At the SevenNet-l3i5 (machine-learned potential) level, LuHOS [P2_1/m] shows a unit cell volume (8 atoms) of 117.5 Å³.
According to r2SCAN meta-GGA, CsZr14Ga4Sn2Si8 [Immm] has a unit cell volume of 1171 Å³ and a number of atoms in the cell of 58.
At the PET-OMAD-S (machine-learned potential) level, PbCdSeTe [R3m] shows a unit cell volume (hexagonal axes) of 330.3 Å³, a number of atoms in the cell of 12 and a volume per atom of 27.52 Å³.
At the MACE-MPA-0 (machine-learned potential) level, WO3 [P4/nmm] shows a unit cell volume (8 atoms) of 115.7 Å³.
At the r²SCAN+rVV10 level, Na3SmDy2Se6 (sodium samarium dysprosium selenide) [C2/m] shows a unit cell volume of 609.1 Å³ and a number of formula units Z of 2.
At the PET-MAD-S 1.6 (machine-learned potential) level, In4ScAlAs4N2 [P3m1] shows a unit cell volume of 271.6 Å³ and a number of formula units Z of 1.
At the r2SCAN meta-GGA level, MnBi2O6 [P-31m] (remark: not the ground state) shows a unit cell volume (Z = 1) of 112.8 Å³ and a volume per atom of 12.53 Å³.
At the r2SCAN meta-GGA level, FeBiO4 (iron bismuth oxide) [Cmmm] shows a unit cell volume (12 atoms) of 145.2 Å³ and a volume per atom of 12.10 Å³.
At the r2SCAN meta-GGA level, intermetallic YPt4Ag [F-43m] shows a unit cell volume (Z = 4) of 425.8 Å³.
At the PET-OMat-S (machine-learned potential) level, Cu3In5Sn3Sb (copper indium tin antimonide) [Amm2] shows a unit cell volume of 593.5 Å³ and a number of atoms in the cell of 24.
According to rVV10, rock-salt VO [Fm-3m] has a unit cell volume (Z = 4) of 78.00 Å³.
At the DFT (PBEsol) level, Re3Pt12Ni [P4/mmm] shows a unit cell volume of 234.2 Å³, a number of formula units Z of 1 and a volume per atom of 14.63 Å³.
According to r²SCAN+D4, Sr2Mg2Ag4Al3In [Cm] has a unit cell volume of 547.8 Å³, a number of formula units Z of 2 and a volume per atom of 22.82 Å³.
According to DFT (PBE), Cd2BiCl (cadmium bismuth chloride) [R-3m] has a unit cell volume (hexagonal axes, 12 atoms) of 350.9 Å³ and a volume per atom of 29.24 Å³.
According to r²SCAN+U, Ra2CrF6 (radium chromium fluoride) [I4/mmm] has a unit cell volume of 295.7 Å³ and a number of atoms in the cell of 18.
According to SevenNet-0 (machine-learned potential), Hf2CN [R3m] has a unit cell volume (hexagonal axes, 12 atoms) of 184.9 Å³.
According to DFT (PBEsol), Ba6Sn3Al2In [Cm] has a unit cell volume of 1020 Å³, a number of atoms in the cell of 24 and a volume per atom of 42.51 Å³.
According to HSEsol, Li2Pd3B (lithium palladium boride) [P4_332] has a unit cell volume of 302.9 Å³ and a number of atoms in the cell of 24.
At the r2SCAN meta-GGA level, Sr4CuTa3O12 (strontium copper tantalum oxide) [P2_1/c] shows a unit cell volume of 522.0 Å³, a number of atoms in the cell of 40 and a volume per atom of 13.05 Å³.
According to r2SCAN meta-GGA, La2AcNpO8 (lanthanum actinium neptunium oxide) [C2/c] has a unit cell volume (48 atoms) of 730.6 Å³.
According to DFT (PBEsol), Ba2Ir2RhAuB4 [C222] has a unit cell volume (Z = 2) of 344.7 Å³.
According to optB86b-vdW, SiSe2 [P6_322] has a unit cell volume of 409.1 Å³, a number of formula units Z of 4 and a volume per atom of 34.09 Å³.
According to r2SCAN meta-GGA, intermetallic FeNi6Al3 [P2_1/m] has a unit cell volume (20 atoms) of 228.6 Å³.
At the DFT (PBEsol) level, CaPbZrTiO6 [Aem2] shows a unit cell volume (Z = 4) of 523.6 Å³.
According to DFT-LDA, tetragonal NaBH4 [P4_2/nmc] has a unit cell volume (12 atoms) of 98.04 Å³ and a volume per atom of 8.170 Å³.
According to HISS, LaAgAs (lanthanum silver arsenide) [P6_3/mmc] has a unit cell volume (Z = 2) of 142.9 Å³ and a volume per atom of 23.81 Å³.
At the DFT (PBE) level, CdMnTe2 (cadmium manganese telluride) [P4/mmm] (remark: not the ground state) shows a unit cell volume (4 atoms) of 106.2 Å³.
At the r2SCAN meta-GGA level, VMoC (vanadium molybdenum carbide) [P3m1] shows a unit cell volume of 34.86 Å³, a number of atoms in the cell of 3 and a volume per atom of 11.62 Å³.
According to r²SCAN+U, MnIrO4 [Cmmm] has a unit cell volume (Z = 2) of 122.8 Å³ and a volume per atom of 10.23 Å³.
According to DFT (PBEsol), InAlO3 (indium aluminum oxide) [R32] has a unit cell volume (hexagonal axes) of 316.8 Å³ and a number of formula units Z of 6.
According to r2SCAN meta-GGA, Li5FeN2 (lithium iron nitride) [Immm] has a unit cell volume (16 atoms) of 176.2 Å³.
At the MS2 level, Sc2InN3 (scandium indium nitride) [P-3m1] shows a unit cell volume of 71.03 Å³ and a number of formula units Z of 1.